Calculated properties

ZrNbC2 (R-3m, No. 166), spin-orbit: if heavy; phonons alone in r2SCAN, at 300 K; phonon contribution to the electrical resistivity at 300 K 22.47 micro-ohm cm; r2SCAN electron mean free path at 300 K, including any spin-orbit correction 5.1 nm [experimental value: Zr0.5Nb0.5C (alloy, Fm-3m): resistivity 68 μΩ cm (before irradiation)]